Task: estimate the r²SCAN result for Ti2NbMo in F-43m, No. 216.
Answer: energy of formation 0.0 eV per atom

Q: What does r²SCAN give for Cr5C2Se in Cmmm, No. 65?
A: The energy of formation is -0.1 eV per atom.

Task: estimate the PBEsol result for NiAs-type scandium monotelluride.
Answer: energy of formation -1.2 eV per atom

Q: What does r2SCAN+rVV10 give for Sr2PdAl in R3m?
A: The energy of formation is -0.5 eV per atom.

Task: estimate the SevenNet-l3i5 (machine-learned potential) result for YInIr2O7 in Imma.
Answer: energy of formation -1.6 eV per atom

Task: estimate the r²SCAN result for WSi3 in Pmma.
Answer: energy of formation -0.1 eV per atom

Q: What does r²SCAN give for MgZr2In3 in Cmmm?
A: The energy of formation is -0.4 eV per atom.

Q: What does LDA give for ordered Mg0.25Cd0.75Te0.75Se0.25 in Pm, No. 6?
A: The energy of formation is -0.5 eV per atom.

Q: What does PBEsol give for Sc2TiC2 in C2/m, No. 12?
A: The energy of formation is -0.5 eV per atom.

Q: What does r²SCAN give for K2NaIrO4 in I-4, No. 82?
A: The energy of formation is -1.3 eV per atom.

Q: What does r2SCAN+rVV10 give for ordered W0.6Mo0.4O3 in Cc, No. 9?
A: The energy of formation is -2.2 eV per atom.

Q: What does r2SCAN+U give for NiSeO2 in P1?
A: The energy of formation is -0.7 eV per atom.